DFT (r2SCAN) run on PtIr5Mo2 (Amm2) finished: unit cell volume = 233.3 Å³, number of formula units Z = 2
hybrid DFT (HSE06) run on ZrSbSe (Immm) finished: unit cell volume = 277.3 Å³, number of atoms in the cell = 12